Simulation summary

Li₄MnSnW₂O₁₂ [P1, No. 1]
functional: r²SCAN+U
electron effective mass at 16° from [11̄0]: 0.55 m_e
electron effective mass at 20° from [110]: 0.71 m_e

AuSbTe [P1̄, No. 2]
functional: HSE06
calculated band gap: 0.00 eV

GdScO₂ [R3̄m, No. 166]
functional: r²SCAN shifted to the HSE06 gap
calculated offset of the absorption onset above the band gap: 0.25 eV
absorption threshold for vertical transitions at α = 10 μm⁻¹: 1.09 eV
optical absorption coefficient for vertical transitions at a wavelength of 589 nm: 44 per μm
ideal solar cell efficiency η (thickness L = 0.5 μm, direct absorption): 15.4 %

ZrMnFeP2 [I-4m2]
functional: r2SCAN
elastic stiffness constant C11: 393 GPa
elastic stiffness constant C12: 137 GPa
elastic stiffness constant C13: 131 GPa
elastic stiffness constant C33: 339 GPa
elastic stiffness constant C44: 117 GPa
elastic stiffness constant C66: 142 GPa